First-principles data

When tetragonal Co1 Fe1 Ge2 Sc1 [I-4m2, no. 119] ((001) in-plane biaxial strain of -2.25%) is calculated with DFT-r2SCAN, the strain normal to the (001) plane is 1.984 %.
We ran DFT-HSE06 on tetragonal ordered In0.25Ga0.75P0.5Sb0.5 [P-4m2, no. 115] ((001) in-plane biaxial strain of -2%) and found that its strain normal to the (001) plane is 1.792 %.